Simulation summary

PBEsol+DMFT run on Ni2AuIn in Pm-3m finished: largest lasting moment of a d shell in the paramagnet = 0.097 μB, largest instantaneous moment of a d shell = 0.966 μB, mass enhancement of the quasiparticles = 1.513
r2SCAN run on Sm₅TaMoO₁₂ in C2, monoclinic finished: formation energy = -3.44 eV/atom
PBEsol run on K2CdPb in Cmcm finished: formation energy = -0.16 eV/atom
r2SCAN run on Ti₇WN₈(100) surface in Fm3̄m, cubic finished: surface energy = 1.44 J/m2
r2SCAN run on Sc2WN4 in P-3m1 finished: density = 5.91 g/cm³, cohesive energy = 6.40 eV/atom
LDA run on SnMo₂S₅Se in Cm, monoclinic finished: volume = 19.5 Å³/atom
r²SCAN+U run on MnNbO₃F in P2₁/m, monoclinic finished: field gradient Vzz (Mn) = -8.11 ×10²¹ V/m², field gradient's asymmetry (Mn) = 0.68, quadrupole coupling size (Mn) = 64.7 MHz, highest NQR line (Mn) = 18.1 MHz, field gradient Vzz (Nb) = 5.95 ×10²¹ V/m², field gradient's asymmetry (Nb) = 0.43
HSE06 run on CsIr(SO4)2 in P-3 finished: volume = 15.3 Å³/atom
r2SCAN run on Cu2PdSi in Pmmn, no spin finished: density = 8.66 g/cm³, cohesive energy = 4.39 eV/atom, states at Fermi level = 0.267 per eV per atom
HSE06 run on BiIrS in P2₁3, cubic finished: theoretical least direct gap = 1.76 eV, theoretical band gap with spin-orbit coupling = 1.21 eV, theoretical least direct gap with spin-orbit coupling = 1.54 eV
DD-RSH-CAM with spin-orbit coupling run on Be₃CdPo₄ in I4̄2m, tetragonal finished: theoretical band gap = 1.10 eV
r2SCAN run on V₁₂NiSn₃ in Pmmm, orthorhombic finished: states at the Fermi level per eV per atom of its element (V 3d) = 1.00, states at the Fermi level per eV per atom of its element (Ni 3d) = 0.79, states at the Fermi level per eV per atom of its element (Sn 5s) = 0.013, states at the Fermi level per eV per atom of its element (Sn 5p) = 0.17
r²SCAN+rVV10 run on Ag₃SnSe₄ in I4̄2m, tetragonal finished: formation energy = -0.19 eV/atom
r2SCAN run on Sc₂ZnSn₂ in P4/mbm, tetragonal finished: absorption of a small sphere in water (400 to 700 nm) = 14 μm²/μm³, absorption of a small sphere in water (700 to 1350 nm) = 5.2 μm²/μm³
r2SCAN run on ordered Mg₀.₅Zn₀.₅Ga₂ in Pmmm, orthorhombic finished: states at the Fermi level = 0.34 per eV per atom
r2SCAN run on BiInO2 in P63/mmc finished: resistivity times mean free path along worst axis = 71.2 ×10⁻¹⁶ Ω m²